Formula  Space group  Functional  Calculated band gap, with any spin-orbit shift, less the depth of the self-trapped hole's level [eV]
KGeON  #29  derived from HSE06, and from the study of self-trapping (r2SCAN, with the carrier's self-interaction removed), with any spin-orbit correction  3.22